Simulation summary

FeLa2MnO6 [P-1] by r2SCAN+U -> C44 67.9 GPa, C55 57.9 GPa, C66 57.7 GPa, C14 -7.9 GPa, C15 -22.3 GPa, C16 22.7 GPa
Cu2SnSr2 [Immm] by r²SCAN -> C44 22.5 GPa, C55 25.8 GPa, C66 37.4 GPa
C16H12CdN10S2 [P-1] by r2SCAN+rVV10 -> C45 -1.0 GPa, C46 0.4 GPa, C56 0.0 GPa
monocalcium aluminate (CaAl2O4) [P21] by r²SCAN -> C44 49.9 GPa, C55 62.5 GPa, C66 45.3 GPa, C15 12.8 GPa, C25 -2.3 GPa, C35 5.8 GPa